{"compound": "Mg3ZnAl3Ge2", "space_group": "P-62m", "method": "DFT (r2SCAN)", "V/N [Å^3/atom]": 18}